clinopyroxene NaGe₂VO₆ was studied in r²SCAN+U and HSE06, where its frequency of the highest polar LO mode equals 937 1/cm.

Pm-3m YPt3(110) on F-43m AlAs(110) was studied in r²SCAN+rVV10, where its shortest film–substrate distance equals 2.39 angstrom and its interface dipole (ID) equals 0.12 eV.

Within r²SCAN+SOC, Ag₂PdP₂O₇ in C2/c (remark: The undoped crystal's own electrons and holes change the coefficient by 10 μV/K or more up to 10¹⁸ per cm³ at 900 K, and the second set's often at heavier doping and lower temperature too. Those values hang on the gap, and on giving electrons and holes the same relaxation time. r2SCAN usually makes a gap too narrow. HSE06 gives these bands a gap of 3.13 eV) is found to have an intrinsic thermopower at 900 K of -342 μV/K.

K₂Cd₃SnP₄ in Cm was studied in DFT (PBEsol), where its volume equals 25.3 Å³ per atom.

Within r2SCAN meta-GGA, Mg₄Sn in Imma is found to have a partial DOS of Sn 5s states at EF per eV and Sn atom of 0.033 and a partial DOS of Sn 5p states at EF per eV and Sn atom of 0.28.

Within r²SCAN+rVV10, K₂TlCaCl₆ in P2₁/c is found to have an EFG tensor eigenvalue Vzz for Ca of 0.39 ×10²¹ V/m², an electric field gradient asymmetry η at the calcium nucleus of 0.22, a size of the Ca NMR quadrupolar coupling CQ of 0.380 MHz and a highest zero-field quadrupole resonance frequency of the Ca nuclei of 0.081 MHz.

Within HSE06 hybrid DFT, Rb₂LaScS₄ in P2/m is found to have a computed Eg of 2.97 eV.

Within r2SCAN meta-GGA, YCuSi2 in Cmcm is found to have an average formation energy E_f for a vacancy set of 0.88 eV.

Al₃Ni₂ in Immm was studied in DFT-LDA, where its DOS within ~0.2 eV of EF equals 0.425 states/eV per atom.

Within r²SCAN+rVV10, RbLi2PaBr8 in C2/m is found to have a hole effective density of states (Nv) at 300 K of 2e+20 per cm³ and a splitting of the top two valence bands of 0.10 eV.

HfSnMoO₆ in P4₂nm was studied in r2SCAN meta-GGA, where its Néel point equals 58 K, its magnetic transition temperature from mean-field theory (MFT) equals 79 K, its Curie–Weiss θ equals -107 K, its magnon energy bandwidth equals 22 meV and its largest spin-wave velocity equals 11 km s⁻¹.

HfZrPdAg in P4mm was studied in r2SCAN meta-GGA, where its mean atoms-in-molecules (AIM) charge on Hf equals 1.02 e, its mean atoms-in-molecules (AIM) charge on Zr equals 0.82 e, its mean atoms-in-molecules (AIM) charge on Pd equals -1.05 e and its mean atoms-in-molecules (AIM) charge on Ag equals -0.66 e.